Calculated properties

r2SCAN run on monoclinic K₃Ho(PO₄)₂ (space group No. 11) finished: maximum polar LO phonon wavenumber = 1133 cm-1
r2SCAN+U and HSE06 run on monoclinic Mg₂Mn₃O₈ (space group No. 12) finished: maximum polar LO phonon wavenumber = 759 cm-1
r2SCAN and r2SCAN+rVV10 run on rhombohedral CoGeTe₃ (space group No. 148) finished: maximum polar LO phonon wavenumber = 245 cm-1
r2SCAN run on tetragonal Hf₂TiPd₄Sb₄ (space group No. 121) finished: maximum polar LO phonon wavenumber = 239 cm-1
r2SCAN run on triclinic Bi₃SbO₇ (space group No. 2) finished: maximum polar LO phonon wavenumber = 712 cm-1
r2SCAN and r2SCAN+rVV10 run on YAgTe2 (space group P-421m) finished: maximum polar LO phonon wavenumber = 197 cm-1
r2SCAN run on Nb2Co2InSb (space group I-42d) finished: maximum polar LO phonon wavenumber = 313 cm-1
r2SCAN+rVV10 and PBEsol run on orthorhombic RbGd₂CuSe₄ (space group No. 63) finished: maximum polar LO phonon wavenumber = 213 cm-1
r2SCAN run on tetragonal Ca₂Al(SO₄)₂ClF₂·4H₂O (space group No. 87) finished: maximum polar LO phonon wavenumber = 3551 cm-1
r2SCAN run on monoclinic Na₂Cd(SO₄)₂·4H₂O (space group No. 14) finished: maximum polar LO phonon wavenumber = 3515 cm-1
r2SCAN run on NaLuP2S6 (space group P-1) finished: maximum polar LO phonon wavenumber = 638 cm-1
r2SCAN and PBEsol+U run on orthorhombic BiIn₂IrO₈ (space group No. 65) finished: maximum polar LO phonon wavenumber = 675 cm-1
r2SCAN+U and HSE06 run on tetragonal SrLa₂Cr₂O₇ (space group No. 139) finished: maximum polar LO phonon wavenumber = 765 cm-1
r2SCAN+U and HSE06 run on BiMnVO5 (space group P-1) finished: maximum polar LO phonon wavenumber = 913 cm-1
PBEsol+U run on trigonal Ba₃CaRu₂O₉ (space group No. 164) finished: maximum polar LO phonon wavenumber = 758 cm-1
r2SCAN run on monoclinic SnSbF₅ (space group No. 9) finished: maximum polar LO phonon wavenumber = 615 cm-1
r2SCAN run on tetragonal La₁₀S₁₉ (space group No. 86) finished: maximum polar LO phonon wavenumber = 410 cm-1
r2SCAN run on triclinic Ca₃SiO₄Br₂ (space group No. 2) finished: maximum polar LO phonon wavenumber = 977 cm-1